Computed values

When BaPdAs2 (space group Cmcm) is calculated with r²SCAN, the volume of the conventional unit cell is 454.4 Å³ and the number of atoms in the cell is 16. When Ru3Co2Al5 (space group P2/m) is calculated with MACE-MPA-0 (machine-learned potential), the conventional cell volume is 128.9 Å³, the number of atoms in the cell is 10 and the volume per atom is 12.89 Å³. When SnGe₂Se₃ (space group P-3m1) is calculated with GGA-PBEsol, the unit-cell volume is 138.2 Å³ and the number of formula units Z is 1. We ran r²SCAN on CaSi₂Sb (space group P4/nmm) and found that its conventional cell volume is 193.4 Å³, its number of atoms in the cell is 8 and its volume per atom is 24.18 Å³. When ReTl₂I₆ (space group Fm-3m) is calculated with r2SCAN+rVV10, the unit cell volume (36 atoms) is 1345 Å³. When BaAuInO4 (space group P-1) is calculated with r²SCAN, the unit cell volume (14 atoms) is 234.8 Å³ and the volume per atom is 16.77 Å³. When Cr₆TmSb₆ (space group Cmcm) is calculated with GGA-PBE, the volume of the conventional unit cell (Z = 4) is 963.0 Å³ and the volume per atom is 18.52 Å³. When Cr4Fe3Ni (space group P-4m2) is calculated with GGA-PBEsol, the volume of the unit cell is 84.79 Å³ and the number of formula units Z is 1. When ordered Ga₀.₇₅Al₀.₂₅N (space group P3m1) is calculated with r²SCAN, the unit cell volume is 91.16 Å³ and the number of atoms in the cell is 8. We ran r²SCAN on SnSO₄ (space group P2₁/m) and found that its cell volume is 182.0 Å³, its number of atoms in the cell is 12 and its volume per atom is 15.17 Å³. We ran WC on HfAuAl (space group P-6m2) and found that its unit cell volume (Z = 1) is 53.54 Å³. When GaIn₂Sb₃ (space group P3m1) is calculated with GGA-PBEsol, the cell volume V (Z = 1) is 195.8 Å³.